At the DFT-r2SCAN level, ThZr₅Ni₂ (#11) shows a magnetic moment of 0.00 μB per formula unit.
At the DFT-r2SCAN level, In₃S₄ (#12) shows a magnetic moment of 0.00 μB per formula unit.
At the HSE06+D3 level, Bi₄SnTe₇ (#164) shows a magnetic moment of 0.00 μB per formula unit.
At the DFT-r2SCAN level, calcium hydrogen phosphate (#2) shows a magnetic moment of 0.00 μB per formula unit.
At the DFT-r2SCAN level, shandite-type Ni₃Tl₂S₂ (remark: the magnetic order is undecided) shows a magnetic moment of 0.39 μB per formula unit.
According to r2SCAN+rVV10, CdTe₂ (#205) has a magnetic moment of 0.00 μB per formula unit.
At the PBEsol+U level, PbCrO₃ (#221) (remark: not the ground state) shows a magnetic moment of 2.00 μB per formula unit.
At the DFT-HSE06 level, Mg₃HgS₂Cl₄ (#12) shows a magnetic moment of 0.00 μB per formula unit.
At the AM05 level, hexagonal MnPtGa shows a magnetic moment of 3.67 μB per formula unit.
According to r2SCAN+D4, H4Si3O4 (P21/c) has a magnetic moment of 0.00 μB per formula unit.
According to r2SCAN+rVV10, K2CuBr2Cl2 (Cmmm) has a magnetic moment of 0.00 μB per formula unit.
According to DFT-r2SCAN, Pd₂AuGe (#62) has a magnetic moment of 0.00 μB per formula unit.
According to DFT-r2SCAN, Sc₄Hf₃ZrFe₁₆ (#35) has a magnetic moment of 27.95 μB per formula unit.
According to DFT-PBE, Ba₃MnSi₃ (#64) has a magnetic moment of 0.25 μB per formula unit.
At the DFT-PBE level, BaGe(BO₃)₂ (#148) shows a magnetic moment of 0.00 μB per formula unit.
According to DFT-PBEsol, CsIrPtSiAs (#44) has a magnetic moment of 0.00 μB per formula unit.
According to DFT-PBEsol, Mn3ZnCo2Ga2N2 (Fmmm) (remark: another spin order may be lower) has a magnetic moment of 4.49 μB per formula unit.
According to r2SCAN+rVV10, MoIn₃₁Sn₁₅SbTe₁₆ (#1) has a magnetic moment of 0.00 μB per formula unit.
At the DFT-r2SCAN level, CaZnSn₂P₄ (#82) shows a magnetic moment of 0.00 μB per formula unit.
At the DFT-r2SCAN level, Co₂TiIn (#51) (remark: the magnetic order is undecided) shows a magnetic moment of 2.34 μB per formula unit.
At the DFT-r2SCAN level, Y3InN2 (P63/mmc) shows a magnetic moment of 0.00 μB per formula unit.
At the DFT-r2SCAN level, Y₅Co₂Sb (#69) shows a magnetic moment of 0.00 μB per formula unit.
At the DFT-r2SCAN level, Ta₅Ga₂Sn (#69) shows a magnetic moment of 0.00 μB per formula unit.
According to r2SCAN+rVV10, LaRh (#221) has a magnetic moment of 0.00 μB per formula unit.
At the DFT-PBE level, CsAcCl₄ (#123) shows a magnetic moment of 0.00 μB per formula unit.
At the r2SCAN+rVV10 level, NaInS2 (R-3m) shows a magnetic moment of 0.00 μB per formula unit.
At the r2SCAN+rVV10 level, K4CdZnS4 (I222) shows a magnetic moment of 0.00 μB per formula unit.
According to DFT-PBEsol, RbNaZrF₆ (#156) has a magnetic moment of 0.00 μB per formula unit.
According to DFT-r2SCAN, Zr₃RhIr₂In₃ (#189) (remark: the magnetic order is undecided) has a magnetic moment of 0.27 μB per formula unit.
According to DFT-r2SCAN, LiYFeH6 (F-43m) has a magnetic moment of 0.00 μB per formula unit.
According to DFT-PBE, TcMnBe₂ (#129) has a magnetic moment of 0.00 μB per formula unit.
According to DFT-HSE06, Fe₂InB₂ (#65) has a magnetic moment of 0.00 μB per formula unit.